HSE06 predicts that Ca on Hf's site next to S on O's site in monoclinic HfO2 (P21/c) (remark: the host may rearrange around Ca_Hf–S_O(+6); Ca_Hf–S_O(+6) may not be converged; shallow levels aren't counted) has a most positive stable charge state of 6 e.
HSE06 predicts that a B–F defect pair (B_C–Fᵢ) in 4H-silicon carbide (remark: B_C–F_i(+4) may not be converged; shallow levels aren't counted) has a most positive stable charge state of 4 e.